compound & symmetry & functional & result \\
\hline
Ba$_{2}$ZrSnO$_{6}$ & #123 & SevenNet-0 (machine-learned potential) & unit cell volume 150.4 Å³; number of formula units Z 1; volume per atom 15.04 Å³ \\
La6RhSn2 & P-62m & DFT (r2SCAN) & unit cell volume (Z = 1) 286.4 Å³ \\
LuTaO$_{4}$ & #13 & DFT (PBE) & unit cell volume 150.9 Å³; number of atoms in the cell 12; volume per atom 12.58 Å³ \\
ordered Ga$_{1.5}$Al$_{0.5}$O$_{3}$ & #146 & DFT (PBEsol) & unit cell volume (hexagonal axes, 30 atoms) 282.9 Å³ \\
Pd2AgZn & Fm-3m & DFT (PBEsol) & unit cell volume 235.3 Å³; number of formula units Z 4 \\
TaNiSi & F-43m & PET-OMat-S (machine-learned potential) & unit cell volume 181.0 Å³; number of formula units Z 4 \\
PtTe & #187 & PET-OMat-S (machine-learned potential) & unit cell volume 45.49 Å³; number of formula units Z 1; volume per atom 22.74 Å³ \\
Ni$_{3}$TeO$_{6}$ & #146 & DFT (PBE) & unit cell volume (hexagonal axes, 30 atoms) 319.7 Å³; volume per atom 10.66 Å³ \\
wurtzite BeS & - & DFT (r2SCAN) & unit cell volume 57.96 Å³; number of atoms in the cell 4 \\
SrCaZn2Cl8 & I-4 & SevenNet-0 (machine-learned potential) & unit cell volume 609.7 Å³; number of atoms in the cell 24 \\
HfCuGe & #189 & DFT (r2SCAN) & unit cell volume 142.3 Å³; number of atoms in the cell 9 \\
NbAu$_{3}$ & #225 & DFT (PBE) & unit cell volume (Z = 4) 284.2 Å³; volume per atom 17.77 Å³ \\
MgCu4Sn & F-43m & DFT (r2SCAN) & unit cell volume 341.5 Å³; number of atoms in the cell 24 \\
ordered MgTe$_{0.875}$S$_{0.125}$ & #215 & r2SCAN+rVV10 & unit cell volume (64 atoms) 2035 Å³; volume per atom 31.80 Å³ \\
PtZn2 & Fm-3m & rSCAN & unit cell volume (12 atoms) 204.9 Å³ \\
MgCd5S6 & P3m1 & DFT (r2SCAN) & unit cell volume 299.4 Å³; number of atoms in the cell 12 \\
Sb2STe2 & Pm & r2SCAN+D3(BJ) & unit cell volume 305.1 Å³; number of atoms in the cell 10 \\
ReAlSi & P4/nmm & r2SCAN-L & unit cell volume (Z = 2) 81.29 Å³ \\
Ti6N5 & C2/m & r2SCAN+rVV10 & unit cell volume (22 atoms) 225.5 Å³ \\
ReSeTe & F-43m & PET-MAD-S 1.6 (machine-learned potential) & unit cell volume (48 atoms) 1075 Å³; volume per atom 22.39 Å³ \\
CuInF$_{4}$ & #12 & DFT (PBEsol) & unit cell volume (Z = 2) 168.5 Å³ \\
Ni3In2Se2 & R-3m & MACE-MPA-0 (machine-learned potential) & unit cell volume (hexagonal axes) 372.0 Å³; number of formula units Z 3 \\
La3AgGa3 & C2/m & DFT (r2SCAN) & unit cell volume 736.4 Å³; number of atoms in the cell 28 \\
LuN & #225 & r2SCAN+D4 & unit cell volume (Z = 4) 105.5 Å³ \\